DFT-PBEsol run on GaCrF5 (Immm) finished: unit cell volume (Z = 2) = 183.1 Å³, volume per atom = 13.08 Å³